* Hf2CoCuGe2 (P3m1, No. 156): r2SCAN calculated density 11.05 g/cm^3, ΔE vs. competing phases 13 meV atom⁻¹, cohesive energy of the solid 5.43 eV atom⁻¹, density of states at the Fermi level 0.11 per eV per atom
* Sr2RhPdBi4 (Amm2, No. 38): r2SCAN+rVV10 calculated density 8.79 g/cm^3
* Ni5RuAl6 (Cmmm): r2SCAN calculated density 6.404 g/cm^3, mean distance to the closest neighbouring atom 2.473 angstrom, a-axis length 4.090 angstrom, cell length b 12.29 angstrom, unit-cell parameter c 5.741 angstrom, Ni-site bond length averaged over the 8 nearest neighbours 2.495 angstrom
* Tb4C2N (C2/m, No. 12): r2SCAN calculated density 8.49 g/cm^3, ΔE vs. competing phases 44 meV atom⁻¹, density of states at the Fermi level 0.09 per eV per atom
* Sr2CoSe4 (P4/nmm, No. 129): r2SCAN calculated density 4.37 g/cm^3, ΔE vs. competing phases 212 meV atom⁻¹, cohesive energy of the solid 3.92 eV atom⁻¹, density of states at the Fermi level 0.15 per eV per atom
* Au2GeMoO6 (C222_1, No. 20): r2SCAN calculated density 8.12 g/cm^3, cohesive energy of the solid 4.61 eV atom⁻¹, density of states at the Fermi level 0.094 per eV per atom
* amorphous In52Sn28Zn20 oxide: r2SCAN+rVV10 (remark: a learned potential made the glass) mass density (ρ) 6.583 g/cm^3, modulus of elasticity in tension 114.789 GPa, average coordination number of the cations 5.460, average bond length 2.104 angstrom, formation energy -1.747 eV atom⁻¹
* mullite-type Al5O6(BO3): r2SCAN calculated density 2.94 g/cm^3, ΔE vs. competing phases -2 meV atom⁻¹, cohesive energy of the solid 6.51 eV atom⁻¹ [measured: density 2.92 g/cm³ (ceramic, 99% dense)]
* NdRu2O5 (P2/c, No. 13): r2SCAN calculated density 6.21 g/cm^3, ΔE vs. competing phases 401 meV atom⁻¹, density of states at the Fermi level 0.29 per eV per atom
* ErFe2Ga2C (P4/mmm): r2SCAN calculated density 8.61 g/cm^3, ΔE vs. competing phases 95 meV atom⁻¹, density of states at the Fermi level 0.50 per eV per atom
* V6WRu (P4/mmm, No. 123): r2SCAN calculated density 9.08 g/cm^3, ΔE vs. competing phases 10 meV atom⁻¹, cohesive energy of the solid 5.49 eV atom⁻¹, density of states at the Fermi level 0.92 per eV per atom
* Sr7Ga16PoTe16Se16 (P1, No. 1): HSEsol calculated density 5.28 g/cm^3, ΔE vs. competing phases 42 meV atom⁻¹
* IrVO3 (P-31m, No. 162): r2SCAN+U calculated density 9.33 g/cm^3, ΔE vs. competing phases 90 meV atom⁻¹, density of states at the Fermi level 0.33 per eV per atom
* Hf2VN4 (Pnma, No. 62): r2SCAN+rVV10 calculated density 10.65 g/cm^3, ΔE vs. competing phases 103 meV atom⁻¹, cohesive energy of the solid 6.96 eV atom⁻¹, density of states at the Fermi level 0.19 per eV per atom
* (SnO2)0.442(ZnO)0.395(Ga2O3)0.163 glass: r2SCAN+rVV10 (remark: a learned potential made the glass) mass density (ρ) 6.048 g/cm^3, modulus of elasticity in tension 114.846 GPa, average coordination number of the cations 5.089, average bond length 2.006 angstrom, formation energy -1.775 eV atom⁻¹
* CeNbRu2 (P4/mmm, No. 123): r2SCAN calculated density 10.09 g/cm^3, ΔE vs. competing phases 98 meV atom⁻¹, cohesive energy of the solid 6.06 eV atom⁻¹, density of states at the Fermi level 1.17 per eV per atom